Calculated properties

BaHBr(101) (P4/nmm) covered by PtF4(010) (Fdd2); r2SCAN+rVV10 with HSE06 band edges; valence band lineup (PtF4 measured from BaHBr): -2.32 eV; conduction band lineup (PtF4 measured from BaHBr): -3.10 eV
AlAs(100) (F-43m) covered by AlInP2(001) (P-4m2) [zincblende (100)], lattice match 2; r2SCAN+rVV10 with dielectric-dependent hybrid r2SCAN band edges (remark: not checked against measurements); valence band lineup (AlInP2 measured from AlAs): -0.08 eV; conduction band lineup (AlInP2 measured from AlAs): 0.05 eV
I-42d MgGeP2(110) on I-42d CuAlSe2(110); r2SCAN+rVV10 with HSE06 band edges (remark: not checked against measurements); valence band lineup (MgGeP2 measured from CuAlSe2): -0.01 eV; conduction band lineup (MgGeP2 measured from CuAlSe2): -0.23 eV
P21/m HfSe3(001) on P4/nmm WO3(001); r2SCAN+rVV10 with HSE06 band edges; valence band lineup (HfSe3 measured from WO3): 1.88 eV; conduction band lineup (HfSe3 measured from WO3): 1.04 eV
Ia-3 In2O3(100) on Fd-3m MgSc2S4(100); r2SCAN+rVV10 with HSE06 band edges; valence band lineup (In2O3 measured from MgSc2S4): -1.18 eV; conduction band lineup (In2O3 measured from MgSc2S4): -1.19 eV
Ba2TiSi2O8(100) (P4bm) covered by MnO2(101) (P42/mnm); r2SCAN+rVV10 with HSE06 band edges; valence band lineup (MnO2 measured from Ba2TiSi2O8): 1.52 eV; conduction band lineup (MnO2 measured from Ba2TiSi2O8): -2.57 eV
CaAgAs(0001) (P-62m) covered by PtS(100) (P42/mmc); r2SCAN+rVV10 with HSE06 band edges; valence band lineup (PtS measured from CaAgAs): -0.96 eV
AgAlSe2(110) (I-42d) covered by AgGaSe2(110) (I-42d), lattice match 2; HSE06 (remark: not checked against measurements); valence band lineup (AgGaSe2 measured from AgAlSe2): 0.29 eV; conduction band lineup (AgGaSe2 measured from AgAlSe2): -0.62 eV
HfS2(0001) (P-3m1) covered by SiC2N4(111) (Pn-3m); r2SCAN+rVV10 with HSE06 band edges; valence band lineup (SiC2N4 measured from HfS2): -0.74 eV; conduction band lineup (SiC2N4 measured from HfS2): 2.97 eV
AgInS2(110) (I-42d) covered by Sb2Se3(100) (Pnma); r2SCAN+rVV10 with HSE06 band edges; valence band lineup (Sb2Se3 measured from AgInS2): 0.14 eV; conduction band lineup (Sb2Se3 measured from AgInS2): 0.02 eV
P3121 BiPO4(0001) on R3m Sb2TeSe2(0001); r2SCAN+rVV10 with HSE06 band edges; valence band lineup (BiPO4 measured from Sb2TeSe2): -2.54 eV
F-43m NbFeSb(110) on F-43m BeS(110); r2SCAN+rVV10 with HSE06 band edges; valence band lineup (NbFeSb measured from BeS): 1.83 eV; conduction band lineup (NbFeSb measured from BeS): -1.00 eV
GaAs(110) (F-43m) covered by Sm2O2Se(01-11) (P-3m1); r2SCAN+rVV10 with HSE06 band edges (remark: 4f levels left out); valence band lineup (Sm2O2Se measured from GaAs): -1.26 eV; conduction band lineup (Sm2O2Se measured from GaAs): 0.409 eV
GeSe(100) (Pnma) covered by RuAl2(001) (Fddd); r2SCAN+rVV10 with HSE06 band edges; valence band lineup (RuAl2 measured from GeSe): 0.88 eV; conduction band lineup (RuAl2 measured from GeSe): 0.14 eV
NbBO4(110) (I41/amd) covered by InSb(111)A (F-43m); r2SCAN+rVV10 with HSE06 band edges; valence band lineup (InSb measured from NbBO4): 4.08 eV; conduction band lineup (InSb measured from NbBO4): -0.13 eV
Sr2Si(100) (Pnma) covered by CdTe(110) (F-43m); r2SCAN+rVV10 with HSE06 band edges; valence band lineup (CdTe measured from Sr2Si): -1.04 eV; conduction band lineup (CdTe measured from Sr2Si): -0.538 eV
Pr2O2Se(0001) (P-3m1) covered by HfGeO4(001) (I41/a); r2SCAN+rVV10 with HSE06 band edges (remark: 4f levels left out); valence band lineup (HfGeO4 measured from Pr2O2Se): -3.34 eV; conduction band lineup (HfGeO4 measured from Pr2O2Se): -0.10 eV
CaSb2O6(10-11) (P-31m) covered by TiO2(101) (P42/mnm); r2SCAN+rVV10 with HSE06 band edges; valence band lineup (TiO2 measured from CaSb2O6): 1.31 eV; conduction band lineup (TiO2 measured from CaSb2O6): -0.123 eV
ZnSiAs2(110) (I-42d) covered by InGaP2(100) (P-4m2) [zincblende (110)]; r2SCAN+rVV10 (remark: not checked against measurements); valence band lineup (InGaP2 measured from ZnSiAs2): -0.22 eV; conduction band lineup (InGaP2 measured from ZnSiAs2): -0.16 eV
La2SiO5(010) (P21/c) covered by AlO2H(100) (Pnma); r2SCAN+rVV10 with HSE06 band edges; valence band lineup (AlO2H measured from La2SiO5): -0.06 eV; conduction band lineup (AlO2H measured from La2SiO5): 1.55 eV
AlInAs2(001) (P-4m2) [zincblende (100)] covered by CuAlTe2(001) (I-42d), lattice match 4; HSE06 (remark: not checked against measurements); valence band lineup (CuAlTe2 measured from AlInAs2): 0.57 eV; conduction band lineup (CuAlTe2 measured from AlInAs2): 1.27 eV
CuInS2(101) (I-42d) covered by PrCuS2(001) (P21/c); r2SCAN+rVV10 with HSE06 band edges (remark: 4f levels left out); valence band lineup (PrCuS2 measured from CuInS2): -0.0131 eV; conduction band lineup (PrCuS2 measured from CuInS2): 0.856 eV
P(010) (Cmce) covered by BeAl2O4(100) (Pnma); r2SCAN+rVV10 with HSE06 band edges; valence band lineup (BeAl2O4 measured from P): -1.93 eV; conduction band lineup (BeAl2O4 measured from P): 6.08 eV
P-4m2 AlGaAs2(100) [zincblende (110)] on P-4m2 InGaP2(112) [zincblende (110)], fit 3; r2SCAN+rVV10 with dielectric-dependent hybrid r2SCAN band edges (remark: not checked against measurements); valence band lineup (AlGaAs2 measured from InGaP2): 0.11 eV; conduction band lineup (AlGaAs2 measured from InGaP2): 0.06 eV
P42/mnm TiO2(110) on P42/m PdS(110); r2SCAN+rVV10 with HSE06 band edges; valence band lineup (TiO2 measured from PdS): -2.20 eV; conduction band lineup (TiO2 measured from PdS): 0.29 eV
YInO3(10-10) (P63cm) covered by InGaSb2(001) (P-4m2) [zincblende (100)]; r2SCAN+rVV10 with HSE06 band edges; valence band lineup (InGaSb2 measured from YInO3): 3.14 eV; conduction band lineup (InGaSb2 measured from YInO3): -0.323 eV
BaMg2As2(0001) (P-3m1) covered by BN(0001) (P63/mmc), lattice match 3; r2SCAN+rVV10 with HSE06 band edges; valence band lineup (BN measured from BaMg2As2): -2.76 eV; conduction band lineup (BN measured from BaMg2As2): 1.18 eV
Ga2AsP(112) (P-4m2) [zincblende (110)] covered by ZnSiAs2(110) (I-42d), lattice match 2; r2SCAN+rVV10 (remark: not checked against measurements); valence band lineup (ZnSiAs2 measured from Ga2AsP): 0.07 eV; conduction band lineup (ZnSiAs2 measured from Ga2AsP): 0.01 eV
MgAl2O4(110) (Fd-3m) covered by RbBr(110) (Fm-3m); r2SCAN+rVV10 with HSE06 band edges; valence band lineup (RbBr measured from MgAl2O4): 0.495 eV; conduction band lineup (RbBr measured from MgAl2O4): -1.41 eV
La2O3(110) (Ia-3) covered by CaSnO3(10-14) (R-3); r2SCAN+rVV10 with HSE06 band edges; valence band lineup (CaSnO3 measured from La2O3): -0.96 eV; conduction band lineup (CaSnO3 measured from La2O3): -1.06 eV
SrTiO3(100) (Pm-3m) covered by In4Se3(100) (Pnnm); r2SCAN+rVV10 with HSE06 band edges; valence band lineup (In4Se3 measured from SrTiO3): 2.08 eV; conduction band lineup (In4Se3 measured from SrTiO3): -0.633 eV
Fm-3m SrO(100) on Immm CsS(010), fit 2; r2SCAN+rVV10 with HSE06 band edges; valence band lineup (SrO measured from CsS): -1.06 eV; conduction band lineup (SrO measured from CsS): 1.01 eV